Q: What does r2SCAN+rVV10 give for InSbSe4 [P2/m] (T = 600 K)?
A: The lattice thermal conductivity within one 100 nm grain (a) is 0.36 W/(m K), the lattice thermal conductivity within one 100 nm grain (b) is 2.6 W/(m K) and the lattice thermal conductivity within one 100 nm grain (c) is 2.2 W/(m K).

Q: What does r2SCAN give for Zr2TiPd4Sb4 [I-42m] (T = 300 K)?
A: The lattice thermal conductivity within one 100 nm grain (a) is 4.4 W/(m K), the lattice thermal conductivity within one 100 nm grain (b) is 4.4 W/(m K) and the lattice thermal conductivity within one 100 nm grain (c) is 3.5 W/(m K).

Task: estimate the r2SCAN result for RbGeIO6 [P312] (T = 300 K).
Answer: lattice thermal conductivity within one 100 nm grain (a) 6.7 W/(m K), lattice thermal conductivity within one 100 nm grain (b) 6.7 W/(m K) and lattice thermal conductivity within one 100 nm grain (c) 1.0 W/(m K)

Q: What does r2SCAN give for Ca2CuZn2As3 [P6_3/mmc] (T = 300 K)?
A: The lattice thermal conductivity within one 100 nm grain (a) is 3.3 W/(m K), the lattice thermal conductivity within one 100 nm grain (b) is 3.3 W/(m K) and the lattice thermal conductivity within one 100 nm grain (c) is 1.3 W/(m K).

Task: estimate the r2SCAN+U result for Na4Mn2O5 [Fddd] (at 600 K).
Answer: lattice thermal conductivity within one 100 nm grain (a) 6.4 W/(m K), lattice thermal conductivity within one 100 nm grain (b) 2.2 W/(m K) and lattice thermal conductivity within one 100 nm grain (c) 2.8 W/(m K)

Task: estimate the r2SCAN result for CuGeO3 [P2_1/c] (T = 600 K).
Answer: lattice thermal conductivity within one 100 nm grain (a) 4.0 W/(m K), lattice thermal conductivity within one 100 nm grain (b) 4.4 W/(m K) and lattice thermal conductivity within one 100 nm grain (c) 5.2 W/(m K)

Task: estimate the r2SCAN result for Ba3Ga(BO3)3 [R-3] (T = 300 K).
Answer: lattice thermal conductivity within one 100 nm grain (a) 1.8 W/(m K), lattice thermal conductivity within one 100 nm grain (b) 1.8 W/(m K) and lattice thermal conductivity within one 100 nm grain (c) 2.5 W/(m K)

Task: estimate the r2SCAN result for AgScV2O7 [C2] (at 300 K).
Answer: lattice thermal conductivity within one 100 nm grain (a) 1.4 W/(m K), lattice thermal conductivity within one 100 nm grain (b) 1.0 W/(m K) and lattice thermal conductivity within one 100 nm grain (c) 1.6 W/(m K)

Task: estimate the r2SCAN result for Hf3Ni4Bi2Sb2 [I-42m] (T = 300 K).
Answer: lattice thermal conductivity within one 100 nm grain (a) 3.9 W/(m K), lattice thermal conductivity within one 100 nm grain (b) 3.9 W/(m K) and lattice thermal conductivity within one 100 nm grain (c) 3.7 W/(m K)

Task: estimate the r2SCAN+U result for Ca2VO3 [Immm] (T = 300 K).
Answer: lattice thermal conductivity within one 100 nm grain (a) 15 W/(m K), lattice thermal conductivity within one 100 nm grain (b) 12 W/(m K) and lattice thermal conductivity within one 100 nm grain (c) 10 W/(m K)

Task: estimate the r2SCAN+rVV10 result for Ag2In2Te3S [C2] (T = 300 K).
Answer: lattice thermal conductivity within one 100 nm grain (a) 0.63 W/(m K), lattice thermal conductivity within one 100 nm grain (b) 0.61 W/(m K) and lattice thermal conductivity within one 100 nm grain (c) 0.56 W/(m K)

Q: What does r2SCAN give for Cu2Ga2TeS3 [C2] (T = 600 K)?
A: The lattice thermal conductivity within one 100 nm grain (a) is 2.1 W/(m K), the lattice thermal conductivity within one 100 nm grain (b) is 1.8 W/(m K) and the lattice thermal conductivity within one 100 nm grain (c) is 2.0 W/(m K).

Q: What does r2SCAN give for BiB2O4F [P3_2] (T = 300 K)?
A: The lattice thermal conductivity within one 100 nm grain (a) is 1.5 W/(m K), the lattice thermal conductivity within one 100 nm grain (b) is 1.5 W/(m K) and the lattice thermal conductivity within one 100 nm grain (c) is 2.5 W/(m K).

Task: estimate the r2SCAN result for monoclinic AgO (T = 600 K).
Answer: lattice thermal conductivity within one 100 nm grain (a) 2.8 W/(m K), lattice thermal conductivity within one 100 nm grain (b) 2.1 W/(m K) and lattice thermal conductivity within one 100 nm grain (c) 3.4 W/(m K)

Task: estimate the r2SCAN+rVV10 result for CdInPSe [R3m] (at 300 K).
Answer: lattice thermal conductivity within one 100 nm grain (a) 5.0 W/(m K), lattice thermal conductivity within one 100 nm grain (b) 5.0 W/(m K) and lattice thermal conductivity within one 100 nm grain (c) 3.4 W/(m K)

Task: estimate the r2SCAN result for GeO [P212121] (at 600 K).
Answer: lattice thermal conductivity within one 100 nm grain (a) 1.3 W/(m K), lattice thermal conductivity within one 100 nm grain (b) 1.2 W/(m K) and lattice thermal conductivity within one 100 nm grain (c) 1.4 W/(m K)

Task: estimate the r2SCAN result for Ca2CdTeO6 [P2_1/c] (T = 300 K).
Answer: lattice thermal conductivity within one 100 nm grain (a) 2.0 W/(m K), lattice thermal conductivity within one 100 nm grain (b) 2.1 W/(m K) and lattice thermal conductivity within one 100 nm grain (c) 1.9 W/(m K)

Task: estimate the r2SCAN+U result for MgNiGe2O6 [C2/c] (T = 300 K).
Answer: lattice thermal conductivity within one 100 nm grain (a) 4.4 W/(m K), lattice thermal conductivity within one 100 nm grain (b) 3.6 W/(m K) and lattice thermal conductivity within one 100 nm grain (c) 6.4 W/(m K)

Q: What does r2SCAN give for Ca(HSeO3)2·H2O [P-1] (T = 300 K)?
A: The lattice thermal conductivity within one 100 nm grain (a) is 1.3 W/(m K) and the lattice thermal conductivity within one 100 nm grain (b) is 1.8 W/(m K).

Q: What does r2SCAN+rVV10 give for bulk Janus 3R-MoSeS (T = 300 K)?
A: The lattice thermal conductivity within one 100 nm grain (a) is 28 W/(m K), the lattice thermal conductivity within one 100 nm grain (b) is 28 W/(m K) and the lattice thermal conductivity within one 100 nm grain (c) is 0.98 W/(m K).

Task: estimate the r2SCAN result for GdScO3 [R-3] (at 300 K).
Answer: lattice thermal conductivity within one 100 nm grain (a) 4.0 W/(m K), lattice thermal conductivity within one 100 nm grain (b) 4.0 W/(m K) and lattice thermal conductivity within one 100 nm grain (c) 3.6 W/(m K)

Task: estimate the r2SCAN+rVV10 result for GaAl2Sb3 [Cc] (at 300 K).
Answer: lattice thermal conductivity within one 100 nm grain (a) 8.7 W/(m K), lattice thermal conductivity within one 100 nm grain (b) 7.9 W/(m K) and lattice thermal conductivity within one 100 nm grain (c) 8.6 W/(m K)

Q: What does r2SCAN give for Cu3(AsO4)2 [P-1] (at 300 K)?
A: The lattice thermal conductivity within one 100 nm grain (a) is 5.5 W/(m K), the lattice thermal conductivity within one 100 nm grain (b) is 2.9 W/(m K) and the lattice thermal conductivity within one 100 nm grain (c) is 5.0 W/(m K).

Q: What does r2SCAN+U give for Ca2CrNbO6 [P2_1/c] (T = 600 K)?
A: The lattice thermal conductivity within one 100 nm grain (a) is 3.2 W/(m K), the lattice thermal conductivity within one 100 nm grain (b) is 3.0 W/(m K) and the lattice thermal conductivity within one 100 nm grain (c) is 3.2 W/(m K).

Q: What does r2SCAN+U give for Mg2NiWO6 [R3] (T = 300 K)?
A: The lattice thermal conductivity within one 100 nm grain (a) is 4.1 W/(m K), the lattice thermal conductivity within one 100 nm grain (b) is 4.1 W/(m K) and the lattice thermal conductivity within one 100 nm grain (c) is 3.9 W/(m K).

Task: estimate the r2SCAN result for CdBeS2 [I-42d] (T = 600 K).
Answer: lattice thermal conductivity within one 100 nm grain (a) 2.3 W/(m K), lattice thermal conductivity within one 100 nm grain (b) 2.3 W/(m K) and lattice thermal conductivity within one 100 nm grain (c) 1.8 W/(m K)

Q: What does r2SCAN+U give for NiFe2(PO4)2 [P21/c] (at 600 K)?
A: The lattice thermal conductivity within one 100 nm grain (a) is 2.4 W/(m K), the lattice thermal conductivity within one 100 nm grain (b) is 3.2 W/(m K) and the lattice thermal conductivity within one 100 nm grain (c) is 2.4 W/(m K).

Task: estimate the r2SCAN result for GeO2 [Pna21] (at 300 K).
Answer: lattice thermal conductivity within one 100 nm grain (a) 4.5 W/(m K), lattice thermal conductivity within one 100 nm grain (b) 5.4 W/(m K) and lattice thermal conductivity within one 100 nm grain (c) 4.8 W/(m K)

Task: estimate the r2SCAN result for Cu2B2Se3S [C2] (T = 600 K).
Answer: lattice thermal conductivity within one 100 nm grain (a) 2.1 W/(m K), lattice thermal conductivity within one 100 nm grain (b) 2.1 W/(m K) and lattice thermal conductivity within one 100 nm grain (c) 2.0 W/(m K)

Task: estimate the r2SCAN+U result for CoGeTeO6 [P-31c] (T = 300 K).
Answer: lattice thermal conductivity within one 100 nm grain (a) 8.9 W/(m K), lattice thermal conductivity within one 100 nm grain (b) 8.9 W/(m K) and lattice thermal conductivity within one 100 nm grain (c) 5.5 W/(m K)

Task: estimate the r2SCAN result for La2WN4 [Fddd] (T = 300 K).
Answer: lattice thermal conductivity within one 100 nm grain (a) 3.7 W/(m K), lattice thermal conductivity within one 100 nm grain (b) 4.0 W/(m K) and lattice thermal conductivity within one 100 nm grain (c) 3.9 W/(m K)

Q: What does r2SCAN give for Sr2PrSbO6 [P2_1/c] (T = 300 K)?
A: The lattice thermal conductivity within one 100 nm grain (a) is 1.9 W/(m K), the lattice thermal conductivity within one 100 nm grain (b) is 1.9 W/(m K) and the lattice thermal conductivity within one 100 nm grain (c) is 1.8 W/(m K).